Calculated properties

r2SCAN+U run on Fe3 Na1 O5 (#58) finished: separation of the two highest valence bands in the VBM spin channel = 0.24 eV